Simulation summary

Q: What does r2SCAN give for osmium platinum silicide (OsPt3Si2) (space group P-4m2)?
A: The cell volume V is 91.20 Å³, the number of formula units Z is 1 and the volume per atom is 15.20 Å³.

Q: What does PBE give for Cd2SeTe (space group P-4m2)?
A: The cell volume V is 131.6 Å³, the number of formula units Z is 1 and the volume per atom is 32.89 Å³.

Q: What does r2SCAN give for CoSr2PN (space group P21/m)?
A: The cell volume V (10 atoms) is 210.6 Å³ and the volume per atom is 21.06 Å³.

Task: estimate the PET-OMat-S (machine-learned potential) result for the Ni-Cu compound NiCu2 (space group Fm-3m).
Answer: cell volume V 163.0 Å³ and number of formula units Z 4

Q: What does PBEsol give for indium thallium aluminum phosphide (In2Tl2Al3P7) (space group R3m)?
A: The cell volume V (hexagonal axes) is 992.4 Å³ and the number of formula units Z is 3.

Q: What does r2SCAN give for titanium rhenium oxide (Ti2ReO6) (space group P42/mnm)?
A: The cell volume V is 190.4 Å³ and the number of atoms in the cell is 18.

Q: What does WC give for strontium arsenide (Sr3As2) (space group P-3m1) (remark: doubtful: it relaxed to a cell whose proportions differ from the given one's by over 8%)?
A: The cell volume V is 162.6 Å³ and the number of atoms in the cell is 5.

Q: What does HSE06 give for hafnium platinum germanide (HfPt2Ge3) (space group Pm)?
A: The cell volume V (Z = 1) is 114.0 Å³ and the volume per atom is 19.00 Å³.

Q: What does r2SCAN give for barium ruthenium nitride (Ba2RuN2) (space group I4/mmm)?
A: The cell volume V (Z = 2) is 226.7 Å³ and the volume per atom is 22.67 Å³.

Task: estimate the PW91 result for B2 FeCo (space group Pm-3m).
Answer: cell volume V (2 atoms) 23.25 Å³

Q: What does r2SCAN give for ruthenium iridium beryllium silicide (RuIr3BeSi2) (space group Pnma)?
A: The cell volume V is 349.7 Å³, the number of formula units Z is 4 and the volume per atom is 12.49 Å³.

Task: estimate the LDA result for RhCoAs2S2 (space group P21).
Answer: cell volume V 175.8 Å³, number of formula units Z 2 and volume per atom 14.65 Å³

Q: What does PW91+U give for Zn3NCl3 (space group Pm-3m)?
A: The cell volume V (7 atoms) is 112.3 Å³ and the volume per atom is 16.05 Å³.

Task: estimate the HSE06 result for hafnium zirconium sulfide (Hf5Zr3S4) (space group Cm).
Answer: cell volume V 469.7 Å³ and number of atoms in the cell 24

Task: estimate the r2SCAN result for BiHf4SbP2 (space group P-6m2).
Answer: cell volume V 167.1 Å³, number of formula units Z 1 and volume per atom 20.89 Å³

Task: estimate the PBE result for indium nitride (InN).
Answer: cell volume V 63.87 Å³ and number of formula units Z 2

Task: estimate the GFN1-xTB (tight binding) result for MoNbS2Se2 (space group P3m1).
Answer: cell volume V 107.6 Å³ and number of atoms in the cell 6

Task: estimate the SevenNet-l3i5 (machine-learned potential) result for Ca2NiN2 (space group I4/mmm).
Answer: cell volume V 156.6 Å³ and number of formula units Z 2

Task: estimate the r²SCAN+D3(BJ) result for zinc telluride (ZnTe) (space group R-3m).
Answer: cell volume V (hexagonal axes) 335.6 Å³ and number of formula units Z 6

Q: What does PBEsol give for ErBi2O4Cl (space group P4/mmm)?
A: The cell volume V is 129.8 Å³, the number of formula units Z is 1 and the volume per atom is 16.22 Å³.

Q: What does LDA give for spinel CdY2S4?
A: The cell volume V is 1344 Å³ and the number of atoms in the cell is 56.

Q: What does HSE06 give for lutetium mercury fluoride (Lu2HgF8) (space group Ama2)?
A: The cell volume V is 723.8 Å³ and the number of atoms in the cell is 44.

Task: estimate the PBE result for Zr2SiGe (space group Pmmm).
Answer: cell volume V 75.48 Å³ and number of formula units Z 1

Task: estimate the r²SCAN+rVV10 result for BaAs2F12 (space group P1).
Answer: cell volume V (15 atoms) 211.1 Å³

Q: What does PET-MAD-S 1.6 (machine-learned potential) give for lutetium aluminum carbide (LuAlC) (space group Cmcm)?
A: The cell volume V (12 atoms) is 182.2 Å³ and the volume per atom is 15.19 Å³.

Q: What does PBEsol give for lanthanum lutetium indium fluoride (LaLuInF7) (space group Amm2)?
A: The cell volume V (20 atoms) is 360.5 Å³.

Task: estimate the r²SCAN+rVV10 result for silver lead bismuth chloride (AgPbBiCl6) (space group P-31c).
Answer: cell volume V (Z = 2) 515.5 Å³

Q: What does PBEsol give for vanadium cobalt germanide (V5CoGe2) (space group P-4m2)?
A: The cell volume V (8 atoms) is 100.5 Å³ and the volume per atom is 12.56 Å³.

Q: What does r2SCAN give for the Pt-Cu-Be compound Pt2Cu2Be (space group I4/mmm)?
A: The cell volume V is 121.8 Å³ and the number of formula units Z is 2.

Task: estimate the r²SCAN+U result for rubidium vanadium fluoride (RbVF3) (space group P63/mmc).
Answer: cell volume V (10 atoms) 165.2 Å³

Task: estimate the PBEsol result for FePt2Ni (space group Pmmm).
Answer: cell volume V (4 atoms) 52.44 Å³ and volume per atom 13.11 Å³

Q: What does PBEsol give for WMo3N4 (space group P-6m2)?
A: The cell volume V is 78.91 Å³ and the number of formula units Z is 1.